## Mg3Ga2Al2 (space group No. 71)
r²SCAN results
Al quadrupolar coupling constant CQ (absolute value): 4.92 MHz
frequency of the uppermost Al NQR line: 1.43 MHz

## C14H13IN2PdS (space group No. 2)
r²SCAN+rVV10 results
I quadrupolar coupling constant CQ (absolute value): 748 MHz
frequency of the uppermost I NQR line: 220 MHz

## K2UPuO6 (space group No. 225)
r²SCAN+U results
O quadrupolar coupling constant CQ (absolute value): 1.35 MHz
frequency of the uppermost O NQR line: 0.403 MHz

## CaLaZn3 (space group No. 63)
r²SCAN results
La quadrupolar coupling constant CQ (absolute value): 10.3 MHz
frequency of the uppermost La NQR line: 2.19 MHz